Formula & Space group & Case & Method & Shear modulus μ [GPa] & Elastic modulus (E) [GPa] \\
\hline
AsHK$_2$O$_4$ & P2$_1$ & - & r²SCAN & 16 & 42 \\
fergusonite samarium niobate & - & - & r²SCAN & 57 & 151 \\
Co2ZnGeSi & P3m1 & - & r²SCAN & 79 & 207 \\
K$_2$PtTe$_2$ & Immm & - & r²SCAN & 12 & 30 \\
CsF$_6$NaTh & P$\bar{3}$ & - & r²SCAN & 15.7 & 42 \\
RbTi3PbBi4 & P6/mmm & - & r²SCAN & 10 & 26 \\
Zr$_2$Si (dizirconium silicide) & I4/mcm & - & r²SCAN & 95 & 230 \\
Gd2Ni & I4/mcm & - & r²SCAN & 19 & 52 \\
BaMn$_2$O$_6$Sr & Fm$\bar{3}$m & - & r2SCAN+U & 124 & 302 \\
Pt2Mo-type MoNi$_2$ & - & - & r²SCAN & 103 & 273 \\
In$_2$Se$_3$ (indium(III) selenide) & I4$_1$/amd & - & r2SCAN+rVV10 & 16.3 & 43.9 \\
AgScSn & P6$_3$mc & - & r²SCAN & 42 & 108 \\
CoMgSi & P4$_1$22 & without spin polarization & r²SCAN & 59 & 153 \\
K$_3$O$_{10}$Sc$_3$Zr$_2$ & C2/m & - & r2SCAN+rVV10 & 50 & 125 \\
Os$_2$Sb$_2$Sr & I4/mmm & without spin polarization & r²SCAN & 48 & 123 \\
zinc-blende AlP & F-43m & - & r²SCAN & 52 & 130 \\
AlO$_3$P & R$\bar{3}$ & - & r2SCAN+rVV10 & 42 & 103 \\
MnZrS2 & P63/mmc & - & r²SCAN & 65 & 162 \\
Ti2NiAs & Pmn21 & - & GGA-PBE & 72 & 186 \\
KLi$_6$O$_6$Ta & R$\bar{3}$m & - & r²SCAN & 54.5 & 139 \\
Ni$_3$S$_4$U & Pm$\bar{3}$n & without spin polarization & r²SCAN & 59 & 153 \\
trigonal Fe$_3$B$_7$O$_{13}$I boracite & - & - & r2SCAN+U & 88.7 & 222 \\
Be$_3$CuIr$_2$ & P$\bar{3}$m1 & - & r²SCAN & 115 & 296 \\
Li$_4$NaO$_5$Ta & C2/m & - & r²SCAN & 69 & 168 \\